{"formula": "LaBrClI", "sg": "Pm", "case": "+1.12% shear strain between [100] and [010]", "xc": "SevenNet-l3i5 (machine-learned potential)", "lowest optical phonon at the zone centre (negative if imaginary) [cm⁻¹]": 49.66}
{"formula": "SnSiC", "sg": "#8", "case": "fixed GeSiC cell", "xc": "HSE06 hybrid DFT", "density of states within about 0.2 eV of the Fermi level [states/eV per atom]": 0.153}
{"formula": "BaBi₄Cu₃O₁₂", "sg": "#204", "xc": "r2SCAN+U", "field gradient's asymmetry (Cu)": 0.29, "quadrupole coupling size (Cu) [MHz]": 39.5, "highest NQR line (Cu) [MHz]": 20.0, "field gradient Vzz (O) [×10²¹ V/m²]": -10.5, "field gradient's asymmetry (O)": 0.58, "quadrupole coupling size (O) [MHz]": 6.49}
{"formula": "Ni5Al3", "sg": "P3m1", "case": "spins ferromagnetic", "xc": "r2SCAN meta-GGA", "density of states within about 0.4 eV of the Fermi level [states/eV per atom]": 0.802, "spin polarisation near the Fermi level [%]": -44.79, "largest spin moment on one atom [μB]": 0.904}
{"formula": "C3H7NO", "sg": "P-1", "xc": "r2SCAN+rVV10", "energy above hull [meV/atom]": 136, "cohesive energy [eV/atom]": 4.24, "density [g/cm³]": 1.28}
{"formula": "Ba₃MnSn₂O₉", "sg": "#164", "case": "at a temperature of 300 K", "xc": "r2SCAN+U", "lattice thermal conductivity within one 100 nm grain (a) [W/(m K)]": 4.5, "lattice thermal conductivity within one 100 nm grain (b) [W/(m K)]": 4.5, "lattice thermal conductivity within one 100 nm grain (c) [W/(m K)]": 4.3}
{"formula": "LiMoOsAl", "sg": "#216", "case": "(001)-plane biaxial strain: -1.2%", "xc": "PET-OMat-S (machine-learned potential)", "lowest optical phonon at the zone centre (negative if imaginary) [cm⁻¹]": 183.8}
{"formula": "Ba₆Y₂Fe₄O₁₅", "sg": "#13", "xc": "r2SCAN+U", "electron density of states mass [m_e]": 15, "effective density of conduction states at 300 K [per cm³]": 1.4e+21, "distance to the next conduction band of its spin [eV]": 0.00, "hole mass [m_e]": 20, "hole density of states mass [m_e]": 8.2, "effective density of valence states at 300 K [per cm³]": 5.9e+20}
{"formula": "NbV₂C", "sg": "#63", "xc": "r2SCAN meta-GGA", "phonon energy below which half of the resistivity at 77 K lies [meV]": 23}
{"formula": "NaPbBiO₃", "sg": "#11", "xc": "HSE06 hybrid DFT", "theoretical band gap [eV]": 3.11}
{"formula": "LaRh₆Sn₃Si", "sg": "#187", "xc": "r2SCAN meta-GGA", "bulk modulus [GPa]": 167}
{"formula": "V₃Pd₁₃", "sg": "#38", "xc": "r2SCAN meta-GGA", "largest spin moment within a sphere [μB]": 1.62}